DFT results

Compound	Symmetry	System	Theory	Remark	Cleavage energy [J/m2]
TiSnS3Se	Cm	sheet, 2 layers	r2SCAN+D3(BJ)	-	0.34
V3S2	I4/mmm	sheet, 3 layers	rVV10	-	0.56
ZrPtSSe3	No. 6	isolated sheet, 2 layers	PET-OMAD-S+D3(BJ) (machine-learned potential)	-	0.84
La2SnI2 (lanthanum tin iodide)	No. 164	isolated sheet, 1 layer	rVV10	-	0.26
GaAlSeS	P3m1	sheet, 1 layer	rVV10	-	0.31
PtV2S6	C2/m	sheet, 1 layer	r2SCAN+D3(BJ)	-	0.50
HfNbSn2S8	Pm	sheet, 2 layers	r2SCAN+D3(BJ)	-	0.35
CaCdI4 (calcium cadmium iodide)	No. 12	isolated sheet, 1 layer	r2SCAN+D3(BJ)+SOC	-	0.18
LuHCl	No. 166	isolated sheet, 1 layer	r2SCAN+D3(BJ)	-	0.26
Sn2Te2Se	No. 166	isolated sheet, 2 layers	r2SCAN+rVV10	-	0.35
HfSnPtS6	P312	sheet, 1 layer	rVV10	-	0.34
ordered HfSSe0.6Te0.4	No. 8	isolated sheet, 2 layers	rVV10	-	0.39
ordered Ge0.4Si0.6C	No. 44	isolated sheet, 2 layers	rVV10	doubtful	0.48
CrPS3Te	No. 12	isolated sheet, 2 layers	rVV10	-	0.36
Hf2SnS6 (hafnium tin sulfide)	No. 162	isolated sheet, 2 layers	PET-OMat-S+D3(BJ) (machine-learned potential)	-	0.38
Ag2RhBr6	P-31m	sheet, 2 layers	r2SCAN+D3(BJ)	-	0.24
ordered ZrS0.5SeTe0.5	No. 8	isolated sheet, 1 layer	rVV10	-	0.38
TaS2H	R3m	sheet, 4 layers	HSE06+D3	-	0.34
MoVSeTe3	No. 12	isolated sheet, 2 layers	rVV10	-	0.49
ordered MoS1.5Te0.5	No. 10	isolated sheet, 1 layer	r2SCAN+D3(BJ)	-	0.45
AgCoCl3 (silver cobalt chloride)	No. 36	isolated sheet, 2 layers	rVV10	not the ground state	0.28
TaMoReSe6 (tantalum molybdenum rhenium selenide)	No. 8	isolated sheet, 1 layer	rVV10	-	0.46
TaWS4	Pmmn	sheet, 3 layers	r2SCAN+D3(BJ)	-	0.50
W2S3Se	Pc	sheet, 2 layers	PET-OMat-S+D3(BJ) (machine-learned potential)	-	0.55
ScSe5 (scandium selenide)	No. 63	isolated sheet, 1 layer	rVV10	-	0.33
Bi3Sb3S2Te7	No. 1	isolated sheet, 1 layer	r2SCAN+D3(BJ)	-	0.30
TiS3 (titanium sulfide)	No. 63	isolated sheet, 3 layers	HSE06+D3	-	0.28
ZrTeSe4	No. 12	isolated sheet, 2 layers	HSE06+D3	-	0.24
CaThBr6 (calcium thorium bromide)	No. 51	isolated sheet, 2 layers	rVV10	doubtful: a label or description may not fit the structure that was computed	0.30
BiSbSeTe2	R3m	sheet, 1 layer	PET-OMat-S+D3(BJ) (machine-learned potential)	-	0.33
CdI2-type CoBr2	-	isolated sheet, 2 layers	r2SCAN+rVV10	-	0.24
Lu2PbCl2 (lutetium lead chloride)	No. 166	isolated sheet, 2 layers	r2SCAN+D3(BJ)	-	0.24